DFT results

Sr5In4Bi5 (P4nc) by r2SCAN+rVV10 -> electrons per atom (filled shells, In 5s) 1.2, band centre from the Fermi level (filled shells, In 5s) -5.44 eV, electrons per atom (filled shells, In 5p) 2.2, electrons per atom (filled shells, Bi 6s) 1.8, band centre from the Fermi level (filled shells, Bi 6s) -10.48 eV, electrons per atom (filled shells, Bi 6p) 4.2
KNa2TlF6 (R3) by DFT-r2SCAN -> field gradient Vzz (K) 1.75 ×10²¹ V/m², field gradient's asymmetry (K) 0.00, quadrupole coupling size (K) 2.56 MHz, highest NQR line (K) 1.28 MHz, field gradient Vzz (Tl) 2.34 ×10²¹ V/m², field gradient's asymmetry (Tl) 0.00
YAu4Al3 (P4/mmm) by DFT-r2SCAN -> plasma frequency 6.01 eV, rms Fermi velocity 7.71 ×10⁵ m/s, resistivity times mean free path 11.8 ×10⁻¹⁶ Ω m², lowest plasma frequency 4.94 eV, highest plasma frequency 6.48 eV, resistivity times mean free path along best axis 10.7 ×10⁻¹⁶ Ω m²
Ba3MgTaNbO9 (P3m1) by DFT-r2SCAN -> formation energy -3.3 eV per atom
CaFe$_5$As$_3$ (P2$_1$/m, monoclinic) by DFT-r2SCAN -> permittivity at 633 nm (ε1) 3.1, permittivity at 633 nm (ε2) 18
Cs$_3$LaI$_6$ (P4$_2$/m, tetragonal) by r2SCAN+rVV10 -> shear modulus 6.5 GPa, Young's modulus 16.8 GPa, Poisson ratio 0.28, density 4.49 g/cm³, hydrostatic bulk modulus 12.8 GPa, universal anisotropy index 0.10
Rb$_2$Cd(SeO$_3$)$_2$ (R$\bar{3}$m, rhombohedral), V$_{\mathrm{Cd}}$, at the chemical potential limit most favorable to the defect by r2SCAN with HSE06 band edges (remark: further charges may be stable) -> formation energy with Fermi level in mid gap 0.59 eV
WMo$_3$Se$_4$S$_4$ (P3m1, trigonal) by r2SCAN+rVV10 -> gap slope with pressure -22.4 meV/GPa, theoretical gap slope with log volume 0.89 eV, theoretical least direct gap slope with log volume -1.84 eV, hydrostatic bulk modulus 39.9 GPa
La$_2$Co$_2$In (Cmmm, orthorhombic) by DFT-r2SCAN -> log moment slope with log volume 0.81, hydrostatic bulk modulus 56.3 GPa
Tl$_2$SrCaBr$_6$ (R3, rhombohedral) by r2SCAN+rVV10 -> nearest neighbours (Ca–Br) 2.86 Å, nearest neighbours (Sr–Br) 2.99 Å, nearest neighbours (Tl–Br) 3.29 Å
Ta$_3$ZrW$_2$ (P4/mmm, tetragonal), +1% strain applied along the [001] axis by DFT-r2SCAN -> lowest optical phonon at the zone centre (negative if imaginary) 58.62 cm⁻¹
CdAl$_4$As$_4$Te (R3m, rhombohedral) by DFT (LDA) (remark: doubtful) -> electron effective mass 0.35 electron masses
Sc$_5$Al$_2$ (R$\bar{3}$m, rhombohedral) by DFT-r2SCAN -> nearest neighbours (Sc–Al) 2.85 Å
YCu$_2$ScO$_4$ (P$\bar{3}$m1, trigonal), holes by r2SCAN + SOC -> highest power factor over relaxation time (300 K) 44 ×10¹⁰ W/(m K² s), highest power factor over relaxation time (600 K) 61 ×10¹⁰ W/(m K² s), highest power factor over relaxation time (900 K) 68 ×10¹⁰ W/(m K² s)
BP (110) covered by Au by r2SCAN with HSE06 band edges (remark: this method failed a lab check: a barrier's change between two contacts on one III–V crystal; this method failed a lab check: a barrier's change between two nitrides or other such compounds on Si or Ge) -> electron barrier 1.14 eV, hole barrier 0.80 eV; vs experiment: Au on BP: Schottky barrier for holes = 0.87 eV (300 K)
P-1 Bi4O7(010) on P-3m1 MgBr2(0001) by r2SCAN+rVV10 -> work of separation 0.164 J/m², shortest distance across 3.69 Å, interface dipole 0.0928 eV
ZnAlNOF$_6$ (Pnma, orthorhombic) by r2SCAN+rVV10 -> density 3.37 g/cm³, energy above competing phases -9 meV/atom, cohesive energy 4.35 eV/atom
Ca$_3$Pd$_2$Ag$_7$ (R$\bar{3}$m, rhombohedral) by DFT-r2SCAN -> mean Bader charge (Ca) 1.39 e, mean Bader charge (Pd) -0.51 e, mean Bader charge (Ag) -0.45 e
ZrTi$_2$Ni$_3$PdAs$_4$ (Pm, monoclinic) by DFT-r2SCAN -> elastic constant (C11) 203 GPa, elastic constant (C12) 105 GPa, elastic constant (C13) 96.4 GPa, elastic constant (C22) 223 GPa, elastic constant (C23) 113 GPa, elastic constant (C33) 267 GPa
LiTlCdSe$_3$ (Cm, monoclinic) by r2SCAN+rVV10 -> field gradient Vzz (Li) -0.049 ×10²¹ V/m², field gradient's asymmetry (Li) 0.94, quadrupole coupling size (Li) 0.048 MHz, highest NQR line (Li) 0.027 MHz, field gradient Vzz (Tl) -13.7 ×10²¹ V/m², field gradient's asymmetry (Tl) 0.56
BaPdAgAu (R3m, rhombohedral) by DFT-r2SCAN -> permittivity at 633 nm (ε1) -1.1, permittivity at 633 nm (ε2) 7.5
Ba$_2$PdF$_6$ (Cmce, orthorhombic) by DFT-r2SCAN -> electron Frohlich coupling 23.0, mean longitudinal polar phonon 35 meV
Ag$_3$Ga(PO$_4$)$_2$ (C2/m, monoclinic), holes by r2SCAN + SOC -> Seebeck coefficient at 300 K (doping 1e+18 per cm³) 748 μV/K, Seebeck coefficient at 300 K (doping 1e+19 per cm³) 549 μV/K, Seebeck coefficient at 300 K (doping 1e+20 per cm³) 352 μV/K, Seebeck coefficient at 300 K (doping 1e+21 per cm³) 160 μV/K
Hf$_2$Au$_6$In (C2/m, monoclinic) by DFT-r2SCAN -> unscreened plasma energy of free electrons 3.90 eV, least unscreened plasma energy over polarisations 3.15 eV, lowest plasmon 11.75 eV, sunlight absorbed by an opaque piece 44 %, daylight through a 10 nm film 22 %, width of hyperbolic range 0.00 eV
VS$_2$ (R$\bar{3}$m, rhombohedral) by r2SCAN+D3(BJ) -> density of states within about 0.2 eV of the Fermi level 0.326 states/eV per atom, mean Fermi velocity 1.765 10⁵ m/s, spin polarisation near the Fermi level 50.86 %, largest spin moment on one atom 1.063 μB
Sm$_2$O$_3$ (P$\bar{3}$m1, trigonal) by DFT-r2SCAN -> hole mass (in the ab plane) 2.2 m_e, hole mass (along c) 0.94 m_e
Ba$_4$Sn$_3$O$_{10}$ (I4/mmm, tetragonal), Sb$_{\mathrm{Sn}}$, 4e (0, 0, 0.14) by DD-RSH-CAM -> transition level above valence band (+1/0) 4.40 eV, transition level below conduction band (+1/0) 0.01 eV
Bi$_3$Rh$_3$O$_{11}$ (P$\bar{3}$m1, trigonal) by r2SCAN, with independent particles -> film's extinction coefficient k at 248 nm 1.93, film's refractive index n at 248 nm 2.66
ZrTiTe4 (P2/m), Ge substituting for Te (next to 1 Ti and 2 Zr), 1 in 16 by r2SCAN+D3(BJ) -> density of states within about 0.4 eV of the Fermi level 0.383 states/eV per atom
Sc$_2$CuZn$_{16}$ (R3m, rhombohedral) by DFT-r2SCAN -> shear modulus 55.8 GPa, Young's modulus 141 GPa, Poisson ratio 0.27, density 7.11 g/cm³, hydrostatic bulk modulus 101 GPa, universal anisotropy index 0.07
Al$_2$Zr$_5$N$_8$ (P$\bar{3}$m1, trigonal) by DFT-r2SCAN -> shear modulus 106 GPa, Young's modulus 275 GPa
Zr$_3$GeC (Cmcm, orthorhombic) by DFT-r2SCAN -> states at the Fermi level 0.49 per eV per atom